DFT results

r2SCAN+rVV10 gives HfZrSiBr2 (P3m1) a total magnetization per formula unit of 0.00 Bohr magnetons.

LAK gives Mn2Co2Ni5 (C2/m) (remark: another spin order may be lower) a total magnetization per formula unit of 14.88 Bohr magnetons.

WC gives VCo5Cu2 (I4/mmm) (remark: doubtful; another spin order may be lower) a total magnetization per formula unit of 4.73 Bohr magnetons.

r2SCAN gives δ-HfN a total magnetization per formula unit of 0.00 Bohr magnetons.

r2SCAN predicts that Cu3In2 (P-3m1) has a total magnetization per formula unit of 0.00 Bohr magnetons.

HSE06 predicts that Li2VF5 (C2/c) has a total magnetization per formula unit of 0.00 Bohr magnetons.

revPBE predicts that HfZr2MoO8 (Pmm2) (remark: another spin order may be lower) has a total magnetization per formula unit of 2.00 Bohr magnetons.

r2SCAN+U gives K3Ni2PdF9 (P4/mmm) a total magnetization per formula unit of 0.00 Bohr magnetons.

r2SCAN gives YFeRhSi2 (I-4m2) a total magnetization per formula unit of 0.00 Bohr magnetons.

r2SCAN+rVV10 gives Ba2MgO3 (Immm) a total magnetization per formula unit of 0.00 Bohr magnetons.

HSE06 predicts that CaZn2Ti2Ta2O12 (R-3) has a total magnetization per formula unit of 0.00 Bohr magnetons.

r2SCAN predicts that EuPd2In7 (I4/mmm) has a total magnetization per formula unit of 0.00 Bohr magnetons.

optB86b-vdW gives D022 TaPd3 a total magnetization per formula unit of 0.00 Bohr magnetons.

r2SCAN gives Sc5Ni4Cd (P4/mmm) a total magnetization per formula unit of 0.00 Bohr magnetons.

r2SCAN+U predicts that Cs2NpBr4F2 (C2/m) has a total magnetization per formula unit of 3.00 Bohr magnetons.

r2SCAN gives Sc2Pd3PtGa2 (Pmc21) a total magnetization per formula unit of 0.00 Bohr magnetons.